Simulation summary

Ag2 O5 Zn2 in C2, monoclinic by r²SCAN → net moment per formula unit 0.00 μB
Co1 Pt5 in P4/mmm, tetragonal by PBEsol+SOC → total spin moment per formula unit 2.79 μB
La3NiAu in C2/m by r²SCAN → total spin moment 0.58 μB per formula unit
Hf4 S8 Te2 V1 in P3m1, trigonal by r2SCAN+rVV10 (remark: another spin order may be lower) → net moment per formula unit 1.20 μB
Ag1 Ni1 in P-6m2, hexagonal by r²SCAN (remark: doubtful) → net magnetic moment 0.34 μB per formula unit
Fe1 Ge2 Mn3 in Ibam, orthorhombic by r²SCAN → magnetic moment per formula unit 0.00 μB
Cs2CaEuCl6 in Fm-3m by r2SCAN+rVV10 (remark: the magnetic order is undecided) → magnetic moment 7.0 μB/formula unit
ScS2 in C2/m by r²SCAN → magnetic moment 0.00 μB per formula unit